Computed values

C₂₀H₂₄ [R3̄, rhombohedral]
functional: r²SCAN+rVV10
energy above hull: 116 meV/atom
cohesive energy: 4.84 eV/atom
density: 1.14 g/cm³

UMgI₆ [C2/c, monoclinic]
functional: r²SCAN+rVV10
energy above hull: 0.0 meV/atom
cohesive energy: 3.19 eV/atom
density: 5.23 g/cm³
formation energy with spin-orbit coupling: -1.110 eV/atom

PbAlRuO6 [P-31c]
functional: r2SCAN
energy above hull: 15 meV/atom
cohesive energy: 4.96 eV/atom
density: 7.16 g/cm³
formation energy with spin-orbit coupling: -1.624 eV/atom

Ag₂SrBaS₂F₂ [P4mm, tetragonal]
functional: r2SCAN
energy above hull: 6 meV/atom
cohesive energy: 4.42 eV/atom
density: 5.64 g/cm³

VNbO₄ [P2₁/c, monoclinic]
functional: r²SCAN+U
energy above hull: 7 meV/atom
density: 5.24 g/cm³

Np₂H₄S [R3̄m, rhombohedral]
functional: r2SCAN
energy above hull: 47 meV/atom
cohesive energy: 3.99 eV/atom
density: 9.39 g/cm³
formation energy with spin-orbit coupling: -0.952 eV/atom

Zn(BF4)2 [C2/c]
functional: r²SCAN+rVV10
energy above hull: 40 meV/atom
cohesive energy: 4.85 eV/atom
density: 3.16 g/cm³

Cs3TlGe2O7 [C2/c]
functional: r2SCAN
energy above hull: 0.0 meV/atom
cohesive energy: 4.14 eV/atom
density: 5.18 g/cm³
formation energy with spin-orbit coupling: -1.690 eV/atom

C₁₃H₁₆Cl₃NO₇ [P1̄, triclinic]
functional: r²SCAN+rVV10
energy above hull: 245 meV/atom
cohesive energy: 4.61 eV/atom
density: 1.68 g/cm³

BiYbBa₂O₆ [R3̄, rhombohedral]
functional: r2SCAN
energy above hull: 0.0 meV/atom
cohesive energy: 5.12 eV/atom
density: 8.03 g/cm³
formation energy with spin-orbit coupling: -2.539 eV/atom

Pu₂CoCdO₈ [Cmmm, orthorhombic]
functional: r²SCAN+U
energy above hull: 127 meV/atom
density: 8.37 g/cm³

Li2AcNpF8 [I-4]
functional: r2SCAN
energy above hull: 66 meV/atom
cohesive energy: 5.43 eV/atom
density: 6.20 g/cm³
formation energy with spin-orbit coupling: -3.899 eV/atom